DFT results

We ran r2SCAN on MnSnPb (Ima2) (remark: another spin order may be lower) and found that its magnetic moment is 3.23 μB per formula unit.